DFT results

We ran r²SCAN+rVV10 on Ca3Au2Bi [Pnma] and found that its volume of the conventional unit cell (24 atoms) is 652.3 Å³ and its volume per atom is 27.18 Å³. We ran r2SCAN on the calcium lanthanum titanium oxide CaLa2TiO6 [C2/m, no. 12] and found that its cell volume is 272.4 Å³ and its number of atoms in the cell is 20. We ran r2SCAN on Na2HoIO6 [P2_1/c, no. 14] and found that its unit cell volume (Z = 2) is 249.6 Å³. We ran r²SCAN+rVV10 on RbMn3CrO8 [P-3m1] and found that its volume of the conventional unit cell (13 atoms) is 190.7 Å³. When the cobalt boride CoB [Pm-3m, no. 221] is calculated with PBE, the unit cell volume (Z = 1) is 15.23 Å³ and the volume per atom is 7.616 Å³. We ran r²SCAN+rVV10 on the thallium mercury tin telluride Tl2HgSnTe4 [I-42m, no. 121] and found that its cell volume is 520.8 Å³, its number of formula units Z is 2 and its volume per atom is 32.55 Å³. When r-BN is calculated with r²SCAN+rVV10, the unit cell volume (hexagonal axes, 6 atoms) is 52.83 Å³. We ran r²SCAN+rVV10 on RuOF2 [Pca21] and found that its conventional cell volume is 179.7 Å³ and its number of formula units Z is 4. When the strontium lead chloride SrPbCl4 [P4/mmm, no. 123] is calculated with optB88-vdW, the cell volume V (6 atoms) is 174.0 Å³ and the volume per atom is 29.01 Å³. When Ruddlesden-Popper Ba2SnO4 [I4/mmm, no. 139] is calculated with r²SCAN+D3(BJ), the unit cell volume (14 atoms) is 228.3 Å³ and the volume per atom is 16.31 Å³. When the potassium lanthanum lead fluoride KLaPbF6 [P3, no. 143] is calculated with r2SCAN, the unit cell volume (Z = 1) is 139.8 Å³ and the volume per atom is 15.53 Å³. We ran PBEsol on InB3P2As2 [Amm2, no. 38] and found that its unit cell volume is 254.3 Å³ and its number of atoms in the cell is 16.